{"compound": "trigonal rubidium radium palladium telluride (Rb2Ra5Pd2Te2)", "space_group": "P-3m1", "method": "r2SCAN+rVV10", "volume of the unit cell (11 atoms) [Å³]": 585.4}
{"compound": "rhombohedral RuBO3", "space_group": "R-3c", "method": "DFT-r2SCAN", "unit cell volume (hexagonal axes) [Å³]": 275.4, "number of atoms in the cell": 30}
{"compound": "hexagonal close-packed lithium", "method": "DFT-r2SCAN", "unit cell volume [Å³]": 41.98, "number of atoms in the cell": 2}
{"compound": "cubic CsPbI3 (cesium lead iodide)", "space_group": "Pm-3m", "method": "DFT-PBEsol", "cell volume V (Z = 1) [Å³]": 242.5}
{"compound": "orthorhombic CsMo30Sb12P24", "space_group": "Pmm2", "method": "r2SCAN+rVV10", "conventional cell volume [Å³]": 1280, "number of atoms in the cell": 67}
{"compound": "Fe6MnCo2", "space_group": "R-3", "method": "DFT-PBEsol", "cell volume V (hexagonal axes, 27 atoms) [Å³]": 295.1, "volume per atom [Å³]": 10.93}
{"compound": "Zn3S2Se", "space_group": "P63mc", "method": "DFT-r2SCAN", "cell volume V (12 atoms) [Å³]": 247.2}
{"compound": "tetragonal iron rhodium zinc boride (FeRh18Zn10B8)", "space_group": "P4/mbm", "method": "DFT-r2SCAN", "cell volume [Å³]": 895.4, "number of atoms in the cell": 74}
{"compound": "Nb2C", "space_group": "P-3m1", "method": "DFT-PBE", "unit cell volume [Å³]": 42.45, "number of atoms in the cell": 3, "volume per atom [Å³]": 14.15}
{"compound": "Hf4C2GeZn", "space_group": "P-6m2", "method": "optB88-vdW", "unit cell volume (8 atoms) [Å³]": 130.1, "volume per atom [Å³]": 16.26}
{"compound": "tetragonal InB3P2Sb2", "space_group": "P-4m2", "method": "DFT-r2SCAN", "unit cell volume (8 atoms) [Å³]": 144.4}
{"compound": "monoclinic NbAg2Au2 intermetallic", "space_group": "Cm", "method": "r2SCAN+SOC", "cell volume (10 atoms) [Å³]": 172.4}